| crystal | symmetry | system | method | remark | result | measured |
|---|---|---|---|---|---|---|
| lithium nickel iodide (LiNiI4) | P2/m, #10 | - | PBEsol+DMFT | - | linear specific heat coefficient γ 19.176 mJ/(mol K²) | - |
| Sc5TiRu6 | Immm | - | DFT-r2SCAN | - | energy above the convex hull 7 meV per atom; cohesive energy 5.82 eV/atom; density of states at the Fermi level 0.66 per eV per atom; unenhanced Sommerfeld coefficient γ 18.6 mJ/(mol K²); theoretical density 7.64 g/cc | - |
| tungsten molybdenum silicide (WMo2Si6) | Fmmm, #69 | (001) face, 6.8 Å film | PBEsol+DMFT | - | linear specific heat coefficient γ 14.121 mJ/(mol K²) | - |
| SnBa2O2Se2 | I4/mmm, #139 | - | DFT-r2SCAN | - | phonon entropy at 50 K 28.7 J/(mol K); phonon entropy at 100 K 86.8 J/(mol K); phonon entropy at 200 K 179.2 J/(mol K); phonon entropy at 298 K 242.2 J/(mol K); phonon entropy at 600 K 359.8 J/(mol K); phonon entropy at 1000 K 448.0 J/(mol K) | - |
| zinc chromium protactinium oxide (Zn3Cr4PaO12) | Im-3, #204 | - | r2SCAN+U | - | energy above the convex hull 142 meV per atom; density of states at the Fermi level 0.35 per eV per atom; unenhanced Sommerfeld coefficient γ 16.6 mJ/(mol K²); theoretical density 6.86 g/cc; SOC-corrected formation energy -2.316 eV/atom | - |
| amorphous 50Ta2O5-30Nb2O5-20Bi2O3 (mol%) | - | - | r2SCAN+rVV10 | a learned potential made the glass | vibrational entropy at 300 K 2.62 k_B per atom; ZPVE 68.0 meV per atom | - |
| rubidium neptunium oxide (Rb2NpO5) | P4/mmm, #123 | - | DFT-r2SCAN | - | energy above the convex hull 153 meV per atom; cohesive energy 4.73 eV/atom; density of states at the Fermi level 0.40 per eV per atom; unenhanced Sommerfeld coefficient γ 7.52 mJ/(mol K²); theoretical density 4.73 g/cc; SOC-corrected formation energy -2.302 eV/atom | - |
| chromium niobate (CrNbO4) | P-42_1m, #113 | - | a learned potential, harmonic, on a structure that the potential relaxed and DFT didn't | - | first phononic band gap edge ratio from a machine-learned interatomic potential (upper/lower, 1 when there is no gap) 1; zero-point energy from a machine-learned potential 74.6 meV per atom; vibrational entropy at 298 K by a learned potential 96.0 J/(mol K) | - |
| YBiO3 | R-3 | - | DFT-r2SCAN | - | Cv (T = 50 K) 23.5 J/(mol K); Cv (T = 100 K) 53.0 J/(mol K); Cv (T = 200 K) 89.5 J/(mol K); Cv (T = 298 K) 105.5 J/(mol K); Cv (T = 600 K) 119.0 J/(mol K); Cv (T = 1000 K) 122.5 J/(mol K) | - |
| ZrCuSiAs | P4/nmm | - | DFT-r2SCAN | - | energy above the convex hull 14 meV per atom; cohesive energy 4.96 eV/atom; density of states at the Fermi level 0.15 per eV per atom; unenhanced Sommerfeld coefficient γ 1.40 mJ/(mol K²); theoretical density 6.62 g/cc | - |
| scandium palladium silicide (Sc2Pd5Si3) | Cmc2_1, #36 | - | DFT-r2SCAN | - | energy above the convex hull 56 meV per atom; cohesive energy 5.10 eV/atom; density of states at the Fermi level 0.46 per eV per atom; unenhanced Sommerfeld coefficient γ 10.8 mJ/(mol K²); theoretical density 7.51 g/cc | - |
| Al2Se2S | Cc | - | a learned potential, harmonic, at constant volume, without any electrons' part, on a structure that the potential relaxed and DFT didn't | - | harmonic heat capacity at 298 K by a learned potential 109.0 J/(mol K) | - |
| europium iron hydride (Eu2FeH6) | Fm-3m, #225 | - | DFT-r2SCAN | - | Cv (T = 50 K) 33.3 J/(mol K); Cv (T = 100 K) 57.6 J/(mol K); Cv (T = 200 K) 80.1 J/(mol K); Cv (T = 298 K) 105.3 J/(mol K); Cv (T = 600 K) 163.8 J/(mol K); Cv (T = 1000 K) 196.2 J/(mol K) | - |
| cubic TiS2 | Fd-3m | - | DFT-r2SCAN | - | minimum optical phonon frequency ω_min at the Γ point (imaginary modes negative) 38.41 cm-1; coefficient of linear expansion at 300 K averaged over the three principal axes 16.01 10⁻⁶/K; Gruneisen gamma at 300 K 1.390; heat capacity at constant pressure (300 K) 67.98 J/(mol K); entropy at 298.15 K 77.91 J/(mol K) | TiS2 (C6, P-3m1): linear thermal expansion coefficient 9.6 10⁻⁶/K (along a, 298 K, Ti1+xS2, x near 0); TiS2 (P-3m1): heat capacity 67.9 J/(mol K) (298.15 K), standard entropy 18.73 cal/(mol K) (298.16 K, includes 1.38 cal/mol/K extrapolated below 54 K, low-temperature calorimetry) |
| ilmenite-type manganese metagermanate (MnGeO3) | - | - | r2SCAN+U | - | phonon entropy at 50 K 3.5 J/(mol K); phonon entropy at 100 K 17.5 J/(mol K); phonon entropy at 200 K 53.5 J/(mol K); phonon entropy at 298 K 86.5 J/(mol K); phonon entropy at 600 K 160.0 J/(mol K); phonon entropy at 1000 K 220.5 J/(mol K) | - |
| neodymium magnesium ruthenium oxide (Nd2MgRuO6) | P2_1/c, #14 | - | DFT-r2SCAN | - | phonon entropy at 50 K 14 J/(mol K); phonon entropy at 100 K 50 J/(mol K); phonon entropy at 200 K 132 J/(mol K); phonon entropy at 298 K 204 J/(mol K); phonon entropy at 600 K 357 J/(mol K); phonon entropy at 1000 K 479 J/(mol K) | - |